When YNi5 (P6/mmm) is measured, the Sommerfeld coefficient is 36.42 mJ/(mol K²) (Haucke compound, polycrystal, low-temperature calorimetry). r2SCAN+Gutzwiller predicts that YNi5 intermetallic (P6/mmm, #191) has a ratio of the Gutzwiller effective mass to the band mass of 1.18, an electronic specific heat coefficient per formula unit (Gutzwiller approximation) of 12.3 mJ/(mol K²) and a √⟨m_z²⟩ on the most magnetic site (DFT+Gutzwiller) of 0.99 Bohr magnetons.